First-principles data

crystal, space group, functional, result
MgCdZn₂, "I4/mmm, #139", PET-MAD-S 1.6 (machine-learned potential), volume of the conventional unit cell 140.3 Å³; number of formula units Z 2
Au₅Al₃, "Cmmm, #65", vdW-DF-cx, volume of the conventional unit cell (16 atoms) 263.4 Å³
PbSn₁₁S₂₄, "R-3, #148", HSE06+D3, "volume of the conventional unit cell (hexagonal axes, 108 atoms) 2360 Å³; volume per atom 21.85 Å³"
α-alane (AlH₃), -, LDA, volume of the conventional unit cell (hexagonal axes) 187.4 Å³; number of atoms in the cell 24